Computed values

ordered AuGaPSb0.5As0.5 (P2, No. 3)
functional: HSE
volume of the conventional unit cell (8 atoms): 183.1 Å³

HfTiSi4 (Amm2, No. 38)
functional: GGA-PBEsol
volume of the unit cell: 179.1 Å³
number of formula units Z: 2

Ba3Sr2In3 (Immm, No. 71)
functional: r²SCAN
conventional cell volume (Z = 2): 686.9 Å³

zinc-blende gallium(III) antimonide
functional: DFT-LDA
volume of the conventional unit cell (Z = 4): 222.3 Å³

HgF (I4/mmm)
functional: r²SCAN
conventional cell volume: 147.8 Å³
number of atoms in the cell: 8
volume per atom: 18.48 Å³

Cu2CdSiS2Te2 (C2, No. 5)
functional: HISS
cell volume V: 372.7 Å³
number of atoms in the cell: 16
volume per atom: 23.29 Å³

TaNbN2 (P-62m)
functional: SevenNet-0 (machine-learned potential)
volume of the unit cell (12 atoms): 132.3 Å³

IrAsTe (Pmn21, No. 31)
functional: r²SCAN
unit cell volume: 123.9 Å³
number of atoms in the cell: 6

Li2CaAl4Te8 (P-4)
functional: r²SCAN
cell volume: 500.9 Å³
number of atoms in the cell: 15

TaTi3Mo2 (P4/mmm, No. 123)
functional: MACE-MPA-0 (machine-learned potential)
cell volume (6 atoms): 100.8 Å³

ordered Mg0.5Zn0.5PbTe2 (R3m, No. 160)
functional: MACE-MPA-0 (machine-learned potential)
unit-cell volume (hexagonal axes): 1880 Å³
number of atoms in the cell: 48
volume per atom: 39.16 Å³

BaLa2CdSe5 (I4/mcm, No. 140)
functional: r2SCAN+rVV10
unit cell volume (36 atoms): 1020 Å³
volume per atom: 28.32 Å³

V3As7 (P-3m1, No. 164)
functional: r2SCAN+rVV10
unit-cell volume: 178.1 Å³
number of atoms in the cell: 10

ordered CsSrSb0.5P0.5 (P4mm, No. 99)
functional: r2SCAN+rVV10
cell volume: 255.2 Å³
number of atoms in the cell: 6

ordered GaTe0.5Se0.5 (P3m1, No. 156)
functional: PBE+D3(BJ)
unit cell volume: 436.5 Å³
number of atoms in the cell: 16

TiPtCuAl3 (Amm2)
functional: GGA-PBEsol
unit cell volume (Z = 2): 172.3 Å³

KNa5H4F2 (Cmmm)
functional: r2SCAN+D4
unit-cell volume: 350.6 Å³
number of formula units Z: 2

sulphur (S) (C2221, No. 20)
functional: r2SCAN+D3(BJ)
remark: doubtful: it relaxed to a cell whose proportions differ from the given one's by over 8%
cell volume (8 atoms): 199.0 Å³

NaIn2N2 (R-3m)
functional: r2SCAN+rVV10
cell volume V (hexagonal axes): 248.0 Å³
number of formula units Z: 3
volume per atom: 16.53 Å³

MgSc2Fe (P4/mmm, No. 123)
functional: TM
cell volume: 75.72 Å³
number of atoms in the cell: 4

germanium-I
functional: DFT-LDA
unit cell volume (8 atoms): 174.9 Å³
volume per atom: 21.86 Å³

Ag3AuSe2 (R32)
functional: PET-MAD-S 1.6 (machine-learned potential)
volume of the conventional unit cell (hexagonal axes, Z = 3): 404.1 Å³

bcc elemental silver
functional: EAM (force field)
volume of the unit cell (2 atoms): 34.39 Å³

AlB2-type niobium diboride (P6/mmm, No. 191)
functional: r2SCAN+rVV10
volume of the unit cell (Z = 1): 27.60 Å³